formula, symmetry, method, result
2H-CuScO2, P63/mmc, CHGNet 0.3.0 (machine-learned potential), unit cell volume 104.3 Å³; number of formula units Z 2; volume per atom 13.04 Å³
yttrium silver gallium sulfide YAg₂GaS₄, I4̄, HSE12s, conventional cell volume (Z = 2) 390.7 Å³
Zr23S32, P1, r2SCAN meta-GGA, unit cell volume 1115 Å³; number of atoms in the cell 55
Ba₂LaAsO₆, Fm3̄m, DFT (PBEsol), volume of the conventional unit cell (Z = 4) 586.0 Å³; volume per atom 14.65 Å³
lanthanum zinc oxide LaZnO₂, Pmm2, r2SCAN meta-GGA, unit cell volume (Z = 20) 1200 Å³; volume per atom 15.00 Å³
tantalum arsenide TaAs, I4₁md, r2SCAN meta-GGA, unit-cell volume 138.9 Å³; number of atoms in the cell 8
tin vanadium fluoride SnVF₅, Ima2, r2SCAN+U, unit cell volume 586.0 Å³; number of formula units Z 4; volume per atom 20.93 Å³
intermetallic Ti₄CuZn, P4/mmm, DFT (PBEsol), unit cell volume (Z = 1) 91.50 Å³